crystal, symmetry, system, theory, GH [GPa], Hill-averaged Young's modulus [GPa], Poisson's ratio from the Hill-averaged bulk and shear moduli
orthorhombic C5H3At2N, Fmm2, cell parameters taken from C5H3I2N, rVV10, 6.69, 18.07, 0.350